| Crystal | Symmetry | Theory | Result |
|---|---|---|---|
| BiPd3Sb | C2/m | DFT-HSE06 | calculated E_gap 0.00 eV |
| IrSi2 | Cmce | DFT-r2SCAN | formation energy per atom -0.52 eV per atom |
| huntite-type Al3B4LuO12 | - | DFT-r2SCAN | energy spacing of the two uppermost valence bands 0.01 eV |
| BrCl3Li2Zn | Cm | DFT-r2SCAN | highest zone-center phonon frequency of the computed cell 367.4 cm^-1; ΔH_mix relative to Li2ZnBr4 (P-42m) and Li2ZnCl4 (P-42m) 1.598 meV per atom |